compound  symmetry  system  method  remark  result
Hf4PdHg  P4/mmm  -  HSE06  -  lowest q = 0 optical phonon frequency ν_opt (minus sign if imaginary) 53.49 cm-1
In2Ga4Te3S3  Cm  -  N12  doubtful  mh* (harmonic average over directions) 0.502 mₑ
single-layer SnSe on a NbN(100) electrode  -  -  r²SCAN+rVV10  the sheet didn't stay whole  out-of-plane spacing between the 2D layer and the electrode 2.783 Å; work function Φ of the contact 3.199 eV; shift of the vacuum level caused by the 2D overlayer 0.382 eV
MoReS4  Pm  free-standing 2D crystal, number of layers: 2  PET-OMat-S+D3(BJ) (machine-learned potential)  -  cleavage energy 0.50 J/m²
Mn2IrO6  P42/mnm  -  r²SCAN+U  -  density ρ 7.36 g/cm3; total DOS at the Fermi energy 0.15 per eV per atom
Ca4SnP  P4/mmm  -  mBEEF  doubtful: it includes the strain energy of another functional's geometry  formation energy -0.79 eV/atom
copper molybdenum selenide Cu2MoSe4  P-42m  samarium-on-copper substitution, growth conditions giving the lowest defect formation energy  r²SCAN+rVV10 with HSE06 band edges  further charges may be stable  charge-state +2 formation energy (EF at the VB maximum) 2.08 eV; charge-state +1 formation energy (EF at the VB maximum) 2.51 eV; charge-state 0 formation energy (EF at the VB maximum) 3.65 eV
CsRb3Se2  Pmc21  at 300 K  r²SCAN+rVV10  -  wavenumber below which vibrational modes carry 50% of the heat current 25 cm-1; wavenumber below which vibrational modes carry 90% of the heat current 87 cm-1
Cd2MgSe2Te  Imm2  -  HSE06  -  average electron effective mass 0.14 mₑ
LaRhAs  P63/mmc  -  r2SCAN  -  dip position in the reflection spectrum 520 nm; reflectivity at the bottom of the spectral dip 30 %
La6BiAs5  C2/m  -  r²SCAN+rVV10  -  percentage of solar radiation absorbed by an opaque slab 64 %; luminous transmittance of a 10 nm thick film 46 %; width of the hyperbolic frequency range 0.00 eV; avg. Im ε_inter for λ from 800 to 2500 nm 9.9
BaSrMgWO6  F-43m  -  r2SCAN  -  density ρ 6.82 g/cm3; formation energy ΔEcp relative to the most competing phases 11 meV/atom; atomisation energy per atom 6.06 eV/atom